DFT results

PBEsol run on TiMo4Al3 (I4/mmm) finished: cell volume V = 242.2 Å³, number of formula units Z = 2